Within DFT-r2SCAN, the hexagonal CaGeSeO6(10-13) surface (P-6c2) is found to have an E_surf of 0.98 J/m².

Within DFT-HSE06, the rhombohedral Sc2Au4ZnGa(11-20) surface (R-3m) (9.2 Å film) (remark: doubtful: it includes the strain energy of another functional's geometry) is found to have an E_surf of 1.05 J/m².

the tetragonal HfTa2N(100) surface (P4/nmm) (8.1 Å film) was studied in DFT-r2SCAN, where its E_surf equals 2.65 J/m².

the monoclinic Li2Mn2GaTe5(211) surface (C2) was studied in DFT-r2SCAN, where its E_surf equals 0.32 J/m².

the orthorhombic ordered Cd0.25Zn0.75Se(010) surface (Pmn21) was studied in r2SCAN+rVV10, where its E_surf equals 0.48 J/m².

The (10-10) surface of La2PtAs2 (P63/mmc) (11.3 Å film) was studied in GAM (remark: doubtful: it includes the strain energy of another functional's geometry), where its E_surf equals 0.90 J/m².

The (101) surface of RuBe3 (Pnma) was studied in DFT-r2SCAN, where its E_surf equals 2.58 J/m².

Within DFT-r2SCAN, the (10-14) surface of HfTaC2 (R-3m) is found to have an E_surf of 1.75 J/m².

The (121) surface of CdZnGe2As4 (I-4) was studied in DFT-r2SCAN, where its E_surf equals 0.65 J/m².

the monoclinic AgTi2NbTe6(31-2) surface (C2/m) was studied in DFT-r2SCAN, where its E_surf equals 0.17 J/m².

the hexagonal CaLaPd4Ge2(11-20) surface (P-6m2) (8.7 Å film) was studied in DFT-HSE06 (remark: doubtful: it includes the strain energy of another functional's geometry), where its E_surf equals 1.11 J/m².

the beta-palladium hydride(110) surface (PdH termination above PdH) was studied in DFT-r2SCAN, where its E_surf equals 1.14 J/m².

Within DFT-r2SCAN, the (001) face of triclinic BaCuO2(O2) (P-1) (O termination above BaO) is found to have an E_surf of 0.33 J/m².

the tetragonal Ca3Pd2(101) surface (P4/mbm) (14.5 Å film) was studied in vdW-DF-C09 (remark: doubtful: it includes the strain energy of another functional's geometry), where its E_surf equals 1.15 J/m².

the tetragonal V5Cr4Zn(101) surface (P4/mmm) (8.6 Å film) was studied in DFT-PBEsol, where its E_surf equals 3.20 J/m².

the trigonal Cd2ZnSSe2(11-20) surface (P3m1) (8.3 Å film) was studied in DFT-PBEsol, where its E_surf equals 0.35 J/m².

Within DFT (LDA), the tetragonal ZrTi2In5(100) surface (I4/mmm) (4.3 Å film) (remark: doubtful: it includes the strain energy of another functional's geometry) is found to have an E_surf of 1.42 J/m².

Within DFT (LDA), the (10-10) surface of CoIr2 (P63/mmc) is found to have an E_surf of 2.97 J/m².

Within DFT-r2SCAN, the double perovskite Sr2InNbO6(001) surface (P21/c) is found to have an E_surf of 1.21 J/m².

The (101) surface of Rb3Mg2Br7 (I4/mmm) was studied in r2SCAN+rVV10, where its E_surf equals 0.27 J/m².

Within r2SCAN+rVV10, the Hf3AlC2 MAX phase(0001) surface is found to have an E_surf of 2.28 J/m².

The (100) surface of MgZrF6 (Fm-3m) (ending in half a plane of F over MgZrF4) was studied in DFT-r2SCAN, where its E_surf equals 0.41 J/m².

Within r2SCAN+rVV10, the triclinic C12H7O3F(10-1) surface (P-1) is found to have an E_surf of 0.18 J/m².

Within DFT-r2SCAN, the hexagonal LiCuSb(10-12) surface (P63mc) is found to have an E_surf of 0.54 J/m².